1. trigonal CuPd (P3m1), with the lattice vectors of RhPd: WC average DOS within approximately ±0.2 eV of the Fermi level 0.621 states/eV per atom, ⟨v$_F$⟩ 5.248 10⁵ m/s
2. rhombohedral dibismuth triselenide (R$\bar{3}$m): r2SCAN+rVV10 net spin moment 0.00 μB/atom